Computed values

monoclinic FeSi₂V (P2₁, monoclinic); r²SCAN; cell volume (8 atoms): 98.00 Å³; volume per atom: 12.25 Å³
tetragonal ClF₄Rb (I4/mcm, tetragonal); r²SCAN; cell volume (Z = 4): 448.8 Å³; volume per atom: 18.70 Å³